HSE predicts that RuS (P4/nmm) has a calculated bandgap of 0.00 eV.
AM05 predicts that Sn₂GeSe₃ (C2/c) (remark: doubtful: it includes the strain energy of another functional's geometry) has a ΔEf of -0.39 eV/atom.
r²SCAN predicts that Y₄InSnO (Cmcm) has a 5s-projected electron count per Sn site in the occupied bands of 1.4, a centroid of the occupied Sn 5s PDOS (EF = 0) of -7.64 eV, a 5p-projected electron count per Sn site in the occupied bands of 3.3, a centroid of the occupied Sn 5p PDOS (EF = 0) of -2.19 eV, a 2p-projected electron count per O site in the occupied bands of 4.9 and a centroid of the occupied O 2p PDOS (EF = 0) of -6.08 eV.
r²SCAN predicts that Sc₄C₂S (Cmcm) has an average Bader volume per Sc atom of 11.2 Å3, an average Bader volume per C atom of 18.7 Å3 and an average Bader volume per S atom of 25.6 Å3.
r2SCAN+rVV10 predicts that TaCu₃Po₄(311) surface (P4̄3m) (remark: perhaps lowered by a distortion) has an E_surf of 0.59 J/m^2.
r²SCAN predicts that La2Ir5P2 (P4/mmm) has an electric field gradient Vzz at P of 5.58 ×10²¹ V/m² and an EFG asymmetry parameter η at the P site of 0.00.
r²SCAN gives B2 ScZn (Pm3̄m) a plasma energy ħω_p of 4.78 eV, a root mean square (RMS) electron velocity on the Fermi surface of 4.69 ×10⁵ m/s and a ρ0 × λ of 10.7 ×10⁻¹⁶ Ω m².
HSE predicts that GeNb2GaSb2 (P-4m2) has an atomic volume of 18.8 Å3/atom.
r²SCAN predicts that Y₃PtAgAuIn₃ (P6̄) has a real dielectric function ε1(633 nm) of -1.6 and an imaginary part of the dielectric constant at a wavelength of 633 nm of 23.
optB88-vdW gives NaLi₃Be₂Te₃S (Cm) (remark: doubtful: it includes the strain energy of another functional's geometry) an energy of mixing ΔE_mix (reference states: NaLi₃Be₂S₄ and NaLi₃Be₂Te₄, both in space group Cm) of 10.97 meV per atom.
PBEsol+DMFT at 600 K with a fixed double counting, paramagnetic predicts that Hf₂Nb₂Fe₄Ge₃Si₄ (I4/mmm) (double counting: fixed, kelvin: 600) has a paramagnetic DMFT band gap of 0.0 eV, a correlation-induced mass enhancement calculated with DMFT of 1.60, a DMFT-calculated electronic heat capacity coefficient per f.u. of 49.3 mJ/(mol K²), a maximum persistent local magnetic moment along one axis in the paramagnetic state (DMFT) of 0.61 μB and a largest equal-time local moment along one axis in DMFT of 1.78 μB.
DD-RSH-CAM predicts that Li at the Zn position (Li_Zn) in MgCd₂ZnO₄ (Imma) (remark: further charges may be stable) has a (+1/-1) thermodynamic transition level above the valence band edge of 0.73 eV and a (+1/-1) thermodynamic transition level below the conduction band edge of 2.17 eV.